Computed values

Within r²SCAN on a learned potential's paths, Ni vacancy migration in Ni7Pd5 (space group C2/m) (path: the easiest that leads in all three directions) is found to have a migration barrier E_m for 3D percolation of 1.68 eV. Ta2MoS6 (2L) was studied in r²SCAN+rVV10, where its normal stiffness K_n equals 79.5 GPa/nm, its shear stiffness per unit area equals 20.6 GPa/nm and its vertical gap between the layers' outermost atomic centres equals 3.014 Å. Within HSE06, Rh5TlAl4 (space group P4/mmm) (+2.4% shear strain between [100] and [001]) is found to have a density of electronic states g(E) within roughly 0.2 eV on either side of the Fermi level of 0.209 states/eV per atom, an E_strain of 1.356 meV/atom and a shearing stress of 1.316 GPa. Within HSE06, H at an interstitial site (H_i) in Sr4Nb2O9 (space group P63/m) is found to have a (-1/+1) level relative to the valence band maximum of 3.79 eV and a (-1/+1) level's depth below the conduction band minimum of 1.62 eV. Fe3Co4Rh (space group P4/mbm) was studied in r2SCAN, where its formation energy from the elements equals -0.1 eV per atom. Positive charge carriers (holes) in CaTi4(PO4)6 (calcium titanium phosphate) (space group R-3) was studied in HSE06+SOC (remark: The holes are so heavy that they may hop rather than move in bands, which the calculation assumes), where its maximum S²σ/τ at 300 K equals 6.0 ×10¹⁰ W/(m K² s), its maximum S²σ/τ at 600 K equals 5.1 ×10¹⁰ W/(m K² s) and its maximum S²σ/τ at 900 K equals 4.6 ×10¹⁰ W/(m K² s). Within HSE06, Ni4Rh3Ir (space group C2/m) is found to have a calculated band gap of 0.0 eV. Within r2SCAN, zinc-blende MnN (space group F-43m) is found to have a Hill-averaged shear modulus G_H of 53.08 GPa, an E_VRH of 150.1 GPa, a c11 of 361.4 GPa, a c12 of 255.3 GPa and a c44 of 53.11 GPa. 4H-SiC(0001) contacted by ZrCu5 was studied in r²SCAN with HSE06 band edges (remark: this method failed its lab check), where its n-type Schottky barrier height equals 1.68 eV and its p-type Schottky barrier height equals 1.46 eV. Within r2SCAN, VZrInAl (space group P4mm) (remark: doubtful) is found to have a ⟨v_F⟩ of 3.284 10⁵ m/s. C7H5FO3 (space group P21/c) was studied in r²SCAN+rVV10, where its formation energy from the elements equals -0.5 eV per atom. Sn3SeS (space group Cmcm) was studied in r2SCAN, where its lowest zone-center optical phonon frequency (negative if imaginary) equals -98.23 1/cm. Within PBEsol, Cd3MgS2Te2 (space group Pmm2) (-1.6% biaxial strain in the (100) plane) is found to have an effective mass of electrons of 0.10 m_e. Within EAM (force field), Pd2AuCu (space group P4/mmm) is found to have a Hill-averaged shear modulus G_H of 44.12 GPa, an E_VRH of 121.5 GPa, a c11 of 195.4 GPa, a c12 of 145.9 GPa, a c13 of 150.4 GPa and a c33 of 201.8 GPa. Within r²SCAN+rVV10, TiNb5 (11-20) (space group P-3m1) is found to have a WF of 4.6 eV. cuspidine (Ca4Si2O7F2) (at a temperature of 300 K) was studied in r2SCAN, where its phonon thermal conductivity (κ_ph) equals 1.6 W m⁻¹ K⁻¹, its κ_L (isotopically pure) equals 1.6 W m⁻¹ K⁻¹, its polycrystalline lattice thermal conductivity (100 nm grain size) equals 1.5 W m⁻¹ K⁻¹, its phonon thermal diffusivity equals 0.70 mm²/s, its constant-volume volumetric heat capacity ρc_v equals 2.27 MJ/(m³ K) and its heat-capacity-weighted anharmonic linewidth (% of frequency) equals 5.7. Within MACE-MPA-0+D3(BJ) (machine-learned potential), Cs2NaTa3O9 (space group P-3m1) is found to have a lowest zone-center optical phonon frequency (negative if imaginary) of -154.7 1/cm. Within r2SCAN, BeCd3S3Se (space group P3m1) (at 1 GPa) is found to have a lowest zone-center optical phonon frequency (negative if imaginary) of 29.69 1/cm, a mean electronic dielectric constant ε_∞ of 5.552 and a directionally averaged long-wavelength refractive index of 2.356. A neutral Sr vacancy in Sr2Cu2ZnO2S2 (space group I4/mmm) (Sr-rich) was studied in r2SCAN, where its E_f equals 4.9 eV. Ba2SrSn2O7 (space group I4/mmm) was studied in r2SCAN, where its electron effective mass m_n* (density of states) equals 0.38 m_e, its effective density of states in the conduction band at 300 K equals 5.9e+18 per cm³, its gap to the next-higher conduction band equals 1.41 eV, its hole effective mass m_h* equals 4.9 m_e, its effective hole mass for density of states calculations equals 12 m_e and its effective valence band density of states (300 K) equals 1.1e+21 per cm³. Within r2SCAN, Mg2NbN3 (space group C2/m) is found to have a D_calc of 4.881 g/cm³, a nearest-neighbor distance averaged over all atoms of 2.130 Å, an a of 5.356 Å, a cell length b of 9.261 Å, a c-axis lattice parameter of 5.347 Å and a cell angle beta (conventional cell) of 109.7 degrees. Within r²SCAN+rVV10, C16H11NO2 (space group P-1) is found to have a slope of E_g versus pressure of -133 meV/GPa, a calculated change in band gap per unit volumetric strain of 1.66 eV, a calculated volume deformation potential of the minimum direct band gap of 1.53 eV and a bulk modulus (K) of 12.4 GPa. Within r2SCAN, chalcopyrite copper aluminum ditelluride (temperature: 300) is found to have a lattice thermal conductivity κ_L in the c direction at 300 K from the phonon BTE with the r2SCAN functional of 9.71 W m⁻¹ K⁻¹. As measured, it has a thermal conductivity of 0.032 W/(cm K) (chalcopyrite). Na3LiWO5 (space group P-1) was studied in r2SCAN, where its V/N equals 11 Å3/atom.